Computed values

1. Pt3In4 [R-3m]: r2SCAN DOS at EF with SOC 0.47 per eV per atom
2. CeMgPt [P-62m, #189]: r2SCAN DOS at EF with SOC 1.27 per eV per atom
3. CaAgAuSn [F-43m, #216]: r2SCAN DOS at EF with SOC 0.27 per eV per atom
4. Tl4Sc3PaTe8 [R-3m, #166]: r²SCAN+rVV10 DOS at EF with SOC 0.31 per eV per atom